First-principles data

With DFT-r2SCAN, we obtain for Ag₂In₂SiS₆ (No. 9) (at a temperature of 300 K) a cubic forces at classical thermal displacements percent of harmonic of 20, a four phonon percent of heat carrying phonons scattering of 23 and a tunnelling percent of conductivity of 22. With DFT-HSE06, we obtain for Tl₂GeIBr₃ (No. 107) a calculated least direct gap of 1.45 eV, a calculated band gap with spin-orbit coupling of 1.37 eV and a calculated least direct gap with spin-orbit coupling of 1.37 eV. Calculations on RbZn(HSeO₃)₂Br (No. 13) with DFT-r2SCAN yield a rms displacement at 298 K (Rb, a) of 0.135 Å, a rms displacement at 298 K (Rb, b) of 0.140 Å, a rms displacement at 298 K (Rb, c) of 0.163 Å, a rms displacement at 298 K (Zn, a) of 0.120 Å, a rms displacement at 298 K (Zn, b) of 0.143 Å and a rms displacement at 298 K (Zn, c) of 0.098 Å. Calculations on the (001) surface of CuZn2(AsO4)2 (P-1) (ending in O over O and Zn) with DFT-r2SCAN yield a moment within spheres of topmost atoms (Cu) of 0.68 μB. Calculations on electrons in ZrGe2O6 (C2/c) with r2SCAN + spin-orbit coupling yield a Seebeck coefficient at 600 K (doping 1e+18 per cm³) of -623 μV/K, a Seebeck coefficient at 600 K (doping 1e+19 per cm³) of -426 μV/K, a Seebeck coefficient at 600 K (doping 1e+20 per cm³) of -236 μV/K and a Seebeck coefficient at 600 K (doping 1e+21 per cm³) of -77 μV/K. Calculations on Cs4Mg3Cl10 (Cmce) (temperature: 300) with Boltzmann equation in r2SCAN yield a mean width of the phonons, as a share of their frequency, at 300 K by the Boltzmann equation in r2SCAN of 9.29 %. Calculations on WSbAsO₆ (No. 38) with DFT-HSE06 yield a volume of 14.1 Å³/atom. With r2SCAN+U, we obtain for Ni(VO)₂(PO₄)₂ (No. 14) an energy above hull of 0.0 meV/atom and a density of 3.77 g/cm³. With DFT-r2SCAN, we obtain for TaFeCoPb (No. 216) a formation energy of 0.28 eV/atom. Calculations on a cadmium vacancy (VCd) in Cd₃Te₂Se (No. 9) (crystallographic site 4a located at 0.02, 0.42, 0.02) with r2SCAN+rVV10 with HSE06 band edges yield a unpaired electrons (charge +2) of 0.00, a unpaired electrons (charge 0) of 0.00, a unpaired electrons (charge -1) of 1 and a unpaired electrons (charge -2) of 0.00. With r2SCAN + spin-orbit coupling, we obtain for HfGeSe (P4/nmm) (remark: The undoped crystal's own electrons and holes change the coefficient by 10 μV/K or more up to 10²⁰ per cm³ at 300 K, up to 10²¹ at 600 K and up to 10²¹ at 900 K, and the second set's often at heavier doping and lower temperature too. Those values hang on the overlap, and on giving electrons and holes the same relaxation time. r2SCAN can close a real gap. HSE06 gives these bands no gap) a undoped conductivity over relaxation time (a, 300 K) of 110 ×10¹⁸ per Ω m s, a undoped conductivity over relaxation time (a, 600 K) of 180 ×10¹⁸ per Ω m s, a undoped conductivity over relaxation time (a, 900 K) of 240 ×10¹⁸ per Ω m s and a undoped conductivity over relaxation time (c, 900 K) of 30 ×10¹⁸ per Ω m s. With DFT-r2SCAN, we obtain for TaRhPd (No. 63) a field gradient Vzz (Ta) of -4.45 ×10²¹ V/m², a field gradient's asymmetry (Ta) of 0.49, a quadrupole coupling size (Ta) of 341 MHz, a highest NQR line (Ta) of 71.3 MHz, a field gradient Vzz (Rh) of 10.5 ×10²¹ V/m² and a field gradient's asymmetry (Rh) of 0.13. Calculations on glassy silicon germanium oxide (Si₀.₆₅Ge₀.₃₅O₂) with r2SCAN with HSE06's shift (remark: a learned potential made the glass) yield a calculated Tauc gap of 5.308 eV and a refractive index at 633 nm of 1.522. With DFT-PBEsol, we obtain for ordered Cs₀.₄Li₀.₆At (No. 12) (under biaxial strain of +3.6% in the (100) plane, other dimensions fixed) a calculated smallest direct gap of 2.732 eV. With mBJ, we obtain for AuAl₃In₂Se₈ (No. 81) (cell parameters taken from AgAl₃In₂Se₈) a hole mass (harmonic mean over directions) of 1.161 m_e and a median energy of the optical transitions of 5.863 eV. With r2SCAN+U+rVV10, we obtain for CsCuNiCl₆ (No. 5) a mean electron effective mass of 2.70 m_e. With DFT-HSE06, we obtain for Zr on La's site in Ba2LaAg5S6 (C2/m) (remark: further charges may be stable) a transition level above valence band (+1/0) of 1.75 eV and a transition level below conduction band (+1/0) of 0.51 eV. With DFT-r2SCAN, we obtain for Mg₃Be₂Se₄Te (No. 44) a volume of 23.4 Å³/atom. Calculations on ordered Mg₀.₄Cd₀.₆Se (No. 119) with r2SCAN+rVV10 and r2SCAN yield an electron Frohlich coupling of 0.560, an electron polaron binding of 16 meV, an electron polaron mass of 0.17 m_e, a hole Frohlich coupling of 1.25, a hole polaron binding of 37 meV and a hole polaron mass of 0.95 m_e. With DFT-PBEsol, we obtain for a sulfur substitutional on nitrogen (SN) (next to 1 Al and 3 Ga) in ordered Ga₀.₅Al₀.₅N (No. 160) (1 in every 16 substituted) a calculated widest gap near the Fermi level of 1.716 eV and a calculated gap between filled and empty levels of 0.000 eV. With DFT-r2SCAN, we obtain for MnCo₂CuN (No. 123) a unscreened plasma energy of free electrons of 4.14 eV, a least unscreened plasma energy over polarisations of 3.08 eV, a lowest plasmon of 12.80 eV, a sunlight absorbed by an opaque piece of 48 %, a daylight through a 10 nm film of 28 % and a width of hyperbolic range of 0.00 eV. Calculations on NaGeTcO₅ (No. 15) with DFT-HSE06 yield a calculated band gap of 1.06 eV. Calculations on C₂₂H₂₀Ag₂F₆N₄O₆S₂ (No. 2) with r2SCAN+rVV10 yield an energy above hull of 322 meV/atom, a cohesive energy of 4.76 eV/atom and a density of 2.20 g/cm³. Calculations on AuSnSb₂ (No. 65) with r2SCAN+rVV10 yield an electrons per atom (filled shells, Sb 5s) of 1.7, a band centre from the Fermi level (filled shells, Sb 5s) of -9.36 eV, an electrons per atom (filled shells, Sb 5p) of 3.3 and a band centre from the Fermi level (filled shells, Sb 5p) of -3.44 eV.